First-principles data

formula  symmetry  system  theory  remark  result
monoclinic K3Pb2PaTe6  C2/m, monoclinic  -  r2SCAN+rVV10  -  formation energy relative to the convex hull 0.0 meV atom⁻¹; atomization energy per atom 3.59 eV atom⁻¹; ρ 5.74 g/cc; formation enthalpy with spin-orbit coupling -0.991 eV atom⁻¹
L12 niobium trialuminide  -  -  HSE06  -  lowest Γ-point phonon frequency excluding acoustic modes (imaginary reported as negative) 213.9 cm-1
CrVO4-type indium vanadate  -  In(i)  r2SCAN with HSE06 band edges  -  spectral width of the emission at T = 300 K (h⁺ capture, initial q = +2) 0.65 eV
monoclinic TaAgAl  P21/m, monoclinic  -  r2SCAN  -  minimum Ta–Al interatomic distance 2.70 Å; minimum Ag–Al interatomic distance 2.76 Å
orthorhombic Ca5TaN5  Pbcm, orthorhombic  temperature: 300 K  r2SCAN  -  frequency at 50% cumulative lattice thermal conductivity 65 cm-1; frequency at 90% cumulative lattice thermal conductivity 191 cm-1
PbBiSbO6  P-31c  121Sb Mössbauer spectrum  r2SCAN  -  Sb isomer shift relative to InSb 7.68 mm/s; Sb Mössbauer quadrupole coupling constant e²qQ -1.64 mm/s; electric field gradient Vzz at Sb 3.74 ×10²¹ V/m²; asymmetry parameter of the electric field gradient at Sb 0.00
SrCaLa4In2N2  I4/mmm  +3.6% uniaxial strain along [110], other dimensions held  PBEsol  -  lowest Γ-point phonon frequency excluding acoustic modes (imaginary reported as negative) -62.22 cm-1
rhombohedral LiGdSe2  R-3m, rhombohedral  -  r2SCAN  -  rms vibrational amplitude of lithium along a single axis at T = 298 K 0.210 Å; rms vibrational amplitude of gadolinium along a single axis at T = 298 K 0.096 Å; rms vibrational amplitude of selenium along a single axis at T = 298 K 0.097 Å
CuGaTeSe  Cc  -  r2SCAN  -  Te rms vibrational amplitude per axis at 0 K 3.8 pm; Te rms vibrational amplitude per axis at 300 K 9.6 pm
amorphous Si59Ge41 oxide  -  -  r2SCAN with HSE06's shift  a learned potential made the glass  calculated Tauc band gap 5.556 eV; real part of the refractive index at 633 nm 1.543
Sr4ZrTi3O12  Pmmm  electrons  r2SCAN with spin–orbit coupling  -  Seebeck coefficient S at T = 300 K and doping concentration 1e+18 cm⁻³ -608 μV K⁻¹; Seebeck coefficient S at T = 300 K and doping concentration 1e+19 cm⁻³ -410 μV K⁻¹; Seebeck coefficient S at T = 300 K and doping concentration 1e+20 cm⁻³ -222 μV K⁻¹; Seebeck coefficient S at T = 300 K and doping concentration 1e+21 cm⁻³ -79 μV K⁻¹
rhombohedral Sc4Ni2RhCu  R-3m, rhombohedral  -  r2SCAN  -  mean atoms-in-molecules (AIM) basin volume for Sc 10.8 Å³; mean atoms-in-molecules (AIM) basin volume for Ni 20.5 Å³; mean atoms-in-molecules (AIM) basin volume for Rh 24.7 Å³; mean atoms-in-molecules (AIM) basin volume for Cu 20.6 Å³
LiRaFeF6  P312  -  r2SCAN+U  -  3d orbital population per Fe atom (occupied states) 5.5; centre of gravity of the occupied Fe 3d states with respect to the top of the valence band -4.93 eV; 2p orbital population per F atom (occupied states) 5.8; centre of gravity of the occupied F 2p states with respect to the top of the valence band -1.99 eV
tetragonal Ti6Zn2C  P4/mmm, tetragonal  -  HSE06  -  compression modulus 139 GPa
triclinic Al11O15N  P1, triclinic  -  r2SCAN  -  elastic modulus c44 177 GPa; elastic modulus c55 165 GPa; elastic modulus c66 85.0 GPa; elastic modulus c14 -0.6 GPa; elastic modulus c15 20.9 GPa; elastic modulus c16 1.0 GPa
monoclinic InBr2Cl  C2, monoclinic  -  r2SCAN+rVV10  -  intralayer electron effective mass 0.49 m_0; electron DOS effective mass 0.44 m_0; Nc at 300 K 7.4e+18 per cm³; CB1–CB2 separation 0.49 eV; hole effective mass mp* 1.6 m_0; intralayer hole effective mass 2.2 m_0
tetragonal YFe2BSi(100) surface  I4mm, tetragonal  film 3.7 angstroms in thickness  HSE06  -  E_vac − EF 3.60 eV
TaTiSi2C4  P3m1  -  HSE06  -  volume 11.9 Å³/atom
tetragonal CaCuSF  P4/nmm, tetragonal  Vac(S)  HSE06  -  double donor level (1+/2+) above Ev 0.45 eV; double donor level (1+/2+) below Ec 2.44 eV; donor level (0/1+) above Ev 0.53 eV; donor level (0/1+) below Ec 2.37 eV; acceptor level (1-/0) above Ev 2.83 eV; acceptor level (1-/0) below Ec 0.07 eV
Ba2(CO3)F2  Pbcn  -  r2SCAN  -  electric field gradient Vzz at Ba 8.52 ×10²¹ V/m²; asymmetry parameter of the electric field gradient at Ba 0.54; size of the Ba NMR quadrupolar coupling CQ 48.6 MHz; max. NQR freq. (Ba) 25.5 MHz; electric field gradient Vzz at C 3.07 ×10²¹ V/m²; asymmetry parameter of the electric field gradient at C 0.02
rhombohedral CoAl3O6  R3, rhombohedral  -  r2SCAN  -  modulus of rigidity 164 GPa; E 405 GPa
B1 yttrium monoselenide(100) surface  -  terminated by YSe over YSe  r2SCAN  -  surface energy 0.47 J m-2
orthorhombic Ba2Y3Si2O8F5  Pba2, orthorhombic  -  r2SCAN  -  r.m.s. amplitude of vibration of fluorine parallel to the a axis at 298 K 0.101 Å; u_rms(F) along b at 298 K 0.125 Å; rms thermal displacement of F atoms parallel to c at 298 K 0.109 Å
orthorhombic VOCl (vanadium(III) oxide chloride)  Pmmn, orthorhombic  temperature: 300 K  r2SCAN+U+rVV10  -  frequency at 50% cumulative lattice thermal conductivity 72 cm-1; frequency at 90% cumulative lattice thermal conductivity 310 cm-1